Computed values

At the r2SCAN+rVV10 level, trigonal Pb2TeI2 [P-3m1] shows a calculated band gap of 1.78 eV.

According to r²SCAN, cubic RuLuRbH6 [F-43m] has a lowest optical phonon at the zone centre (negative if imaginary) of -32.16 cm⁻¹, a mean electronic relative permittivity of 4.895, a long-wavelength refractive index (mean over directions) of 2.212 and a birefringence (extraordinary less ordinary index) of 0.000.

At the GGA-PBEsol level, tetragonal Ag4CuAu4 [I-42m] shows a density of states within about 0.2 eV of the Fermi level of 0.273 states/eV per atom.

According to r²SCAN, a pair made of a silicon monovacancy and an aluminum atom occupying a silicon lattice site (V_Si–Al_Si) in 4H-carborundum (remark: Al_Si–v_Si(0) can rearrange into a lower defect; Al_Si–v_Si(-1) can rearrange into a lower defect; Al_Si–v_Si can rearrange into a lower defect) has a transition level above valence band (0/-1) of 0.37 eV.